{"compound": "Po3P2", "space_group": "R-3m", "method": "r2SCAN+D3(BJ)", "unit cell volume (hexagonal axes, 15 atoms) [Å³]": 411.2}
{"compound": "Ca2CdZnSe4", "space_group": "Pmm2", "method": "HSE06", "unit cell volume [Å³]": 244.0, "number of formula units Z": 1}
{"compound": "SrAl₂Te₄", "space_group": "#97", "method": "r2SCAN+D3(BJ)", "volume of the conventional unit cell (Z = 2) [Å³]": 460.8, "volume per atom [Å³]": 32.91}
{"compound": "In₅As₃SO₂", "space_group": "#25", "method": "r2SCAN+rVV10", "volume of the conventional unit cell [Å³]": 283.5, "number of atoms in the cell": 11}
{"compound": "Ag₂PbI₄", "space_group": "#12", "method": "GFN1-xTB (tight binding)", "remark": "doubtful: it relaxed to a cell whose proportions differ from the given one's by over 8%", "cell volume [Å³]": 512.7, "number of atoms in the cell": 14}
{"compound": "LaIrGe3", "space_group": "I4mm", "method": "LDA", "volume of the unit cell (Z = 2) [Å³]": 191.5}
{"compound": "CdCuO₂", "space_group": "#156", "method": "PBEsol", "cell volume V [Å³]": 53.93, "number of formula units Z": 1}
{"compound": "Cd3S2Se", "space_group": "Cmc21", "method": "SevenNet-l3i5 (machine-learned potential)", "volume of the unit cell [Å³]": 658.6, "number of atoms in the cell": 24, "volume per atom [Å³]": 27.44}
{"compound": "FeAsP", "space_group": "#14", "method": "r2SCAN", "cell volume [Å³]": 165.1, "number of formula units Z": 4, "volume per atom [Å³]": 13.76}
{"compound": "BaSiTeO₆", "space_group": "#149", "method": "r2SCAN", "cell volume V (9 atoms) [Å³]": 125.6}
{"compound": "Na2AgF3", "space_group": "Immm", "method": "PET-MAD-S 1.6 (machine-learned potential)", "unit cell volume [Å³]": 158.6, "number of formula units Z": 2, "volume per atom [Å³]": 13.22}
{"compound": "SiSeS", "space_group": "#24", "method": "SevenNet-l3i5+D3(BJ) (machine-learned potential)", "cell volume V [Å³]": 276.7, "number of formula units Z": 4}
{"compound": "TiTa₂W₆", "space_group": "#162", "method": "SevenNet-0 (machine-learned potential)", "conventional cell volume (Z = 1) [Å³]": 149.6}
{"compound": "CaMg2P2", "space_group": "P-3m1", "method": "PBE", "unit-cell volume (5 atoms) [Å³]": 108.7}
{"compound": "Ni₃AgCuGa₃", "space_group": "#25", "method": "r2SCAN", "volume of the unit cell (8 atoms) [Å³]": 104.0}
{"compound": "NbFe₄Ru", "space_group": "#216", "method": "r2SCAN", "volume of the unit cell [Å³]": 316.1, "number of atoms in the cell": 24}